Computed values

| compound | space group | theory | remark | result |
|---|---|---|---|---|
| dilithium cyanamide | #139 | r2SCAN | - | unit cell volume 116.0 Å³; number of atoms in the cell 10 |
| sodium lanthanum oxide | #166 | LDA | - | volume of the conventional unit cell (hexagonal axes, 12 atoms) 183.2 Å³ |
| MnPt2Sb | #139 | PBEsol | - | volume of the conventional unit cell 128.8 Å³; number of atoms in the cell 8 |
| europium hydride bromide | #129 | r2SCAN | - | unit cell volume 124.6 Å³; number of formula units Z 2 |
| Ga4N3P | Cm | LDA | - | unit cell volume (16 atoms) 214.2 Å³ |
| AlGaLaPd | #160 | PET-OMAD-S (machine-learned potential) | - | cell volume V (hexagonal axes) 251.6 Å³; number of formula units Z 3 |
| InSe | I4/mcm | PBEsol | - | unit cell volume 423.4 Å³; number of atoms in the cell 16; volume per atom 26.46 Å³ |
| C4Nb3Zr | #139 | GAM | - | cell volume 183.0 Å³; number of atoms in the cell 16; volume per atom 11.43 Å³ |
| HLiPd2 | #139 | PBEsol | - | unit cell volume (Z = 2) 85.44 Å³; volume per atom 10.68 Å³ |
| diiron triselenide | #167 | r2SCAN | - | unit cell volume (hexagonal axes) 485.4 Å³; number of formula units Z 6; volume per atom 16.18 Å³ |
| manganous oxide | #186 | MACE-MPA-0 (machine-learned potential) | not the ground state | cell volume V 115.0 Å³; number of atoms in the cell 8; volume per atom 14.37 Å³ |
| rubidium cadmium tribromide | #186 | r2SCAN | - | volume of the conventional unit cell (10 atoms) 338.8 Å³ |
| C8H6Mn2O6S3 | #11 | r²SCAN+rVV10 | - | cell volume 691.5 Å³; number of atoms in the cell 50; volume per atom 13.83 Å³ |
| AsBi2Lu4P | #10 | HSE06 | - | volume of the conventional unit cell 206.5 Å³; number of atoms in the cell 8 |
| O3SrTa | #127 | HISS+SOC | - | unit cell volume 128.8 Å³; number of formula units Z 2 |
| wurtzite gallium monoarsenide | - | PBEsol | - | volume of the unit cell (4 atoms) 90.77 Å³ |
| AsBiCa2Mg | #36 | PET-OMAD-S+D3(BJ) (machine-learned potential) | - | volume of the unit cell (Z = 4) 525.8 Å³; volume per atom 26.29 Å³ |
| Mg22SnTe24 | #38 | r²SCAN+rVV10 | - | cell volume 3166 Å³; number of atoms in the cell 94; volume per atom 33.68 Å³ |
| HfNb2MoN4 | P2/m | PBEsol | - | unit-cell volume (8 atoms) 85.12 Å³; volume per atom 10.64 Å³ |
| Ca2MoO6Ta | #11 | r2SCAN | - | cell volume 243.0 Å³; number of formula units Z 2 |
| NiPt | #166 | MEAM (force field) | - | cell volume V (hexagonal axes) 79.17 Å³; number of formula units Z 3 |
| KAs4O6I | P6/mmm | HSE06 | - | unit cell volume 229.9 Å³; number of atoms in the cell 12; volume per atom 19.16 Å³ |
| BaS | P63/mmc | r2SCAN | - | conventional cell volume (Z = 4) 263.6 Å³ |
| cubic spinel CuIn5S8 | - | r²SCAN+rVV10 | - | cell volume V (56 atoms) 1220 Å³; volume per atom 21.78 Å³ |
| AlMn4Nb | #216 | HSE06 | - | unit-cell volume 413.3 Å³; number of formula units Z 4 |
| SSbSc2 | #62 | r2SCAN | - | conventional cell volume 353.3 Å³; number of atoms in the cell 16 |
| C10H6Ga2F4N4 | #12 | r²SCAN+D3(BJ) | doubtful: it relaxed to a cell whose proportions differ from the given one's by over 8% | unit cell volume 610.0 Å³; number of formula units Z 2 |
| Ba2Sb6Sn3 | #62 | r²SCAN+rVV10 | - | unit-cell volume 1480 Å³; number of atoms in the cell 44; volume per atom 33.64 Å³ |
| ZnPbS2 | P4/mmm | PET-OMat-S (machine-learned potential) | - | unit cell volume (Z = 1) 89.85 Å³; volume per atom 22.46 Å³ |
| Ag3HfTi2Zr6 | #65 | PBEsol | - | unit-cell volume 475.0 Å³; number of atoms in the cell 24; volume per atom 19.79 Å³ |
| AsCa2Mg2P3Sr2 | #8 | r2SCAN | - | volume of the conventional unit cell 505.2 Å³; number of formula units Z 2 |
| tetragonal spinel zinc orthogermanate | - | r²SCAN+rVV10 | - | cell volume V (28 atoms) 288.4 Å³ |